formula	symmetry	experimental value	functional	S_vib at 50 K [J/(mol K)]	S_vib at 100 K [J/(mol K)]	S_vib at 200 K [J/(mol K)]	S_vib at 298 K [J/(mol K)]	S_vib at 600 K [J/(mol K)]	S_vib at 1000 K [J/(mol K)]
MgNi2F6	P-31m	-	r2SCAN+U	7.2	36.9	115.2	182.7	324.0	435.6
Rb2Bi2(SeO3)3F2	Cm	-	DFT-r2SCAN	72	191	378	517	796	1017
4H-stannic selenide (SnSe2)	P6_3mc	SnSe2 (P-3m1): standard entropy = 118 J/(mol K) (298 K)	r2SCAN+rVV10	15.6	43.8	86.7	114.9	165.9	204.0
orthorhombic Ti3Sn	-	-	DFT-r2SCAN	8.4	35.6	87.2	123.2	190.4	240.8
BaSnOTe	Pnma	-	r2SCAN+rVV10	29.2	70.4	125.2	161.2	228.0	278.4
KBPO4F	Cc	-	DFT-r2SCAN	12.0	39.2	91.2	134.4	236.8	328.0
MnIn2F8	C2/m	-	r2SCAN+U	25	84	196	284	460	596
Co3Ir2	C2/m	-	DFT-r2SCAN	13.5	53.5	121.5	167.5	252.5	315.5